First-principles data

VTi₄S₆Se₄ (P3m1, no. 156), lattice fixed to that of VSn₄S₆Se₄
functional: HISS
computed bandgap: 0.00 eV

CuB₀.₆₄₃Al₀.₃₅₇Se₂ (I-42d, no. 122), randomly substituted solid solution
functional: hybrid DFT (HSE06)
computed bandgap: 2.56 eV

rhombohedral CaUO₄
functional: hybrid DFT (HSE06)
computed bandgap: 3.80 eV

VO2F (Pnma)
functional: r²SCAN+rVV10
computed bandgap: 2.75 eV

BiTaTe2 (P1)
functional: hybrid DFT (HSE06)
computed bandgap: 0.00 eV

vanadium silver telluride (V₄AgTe₈) (F-43m, no. 216)
functional: hybrid DFT (HSE06)
computed bandgap: 0.00 eV

lithium thallium chromium fluoride (LiTl₂CrF₆) (R-3m, no. 166)
functional: DFT (r2SCAN)
computed bandgap: 3.28 eV

Ag₆In intermetallic (C2/m, no. 12), lattice fixed to that of Ag₆Al
functional: hybrid DFT (HSE06)
computed bandgap: 0.00 eV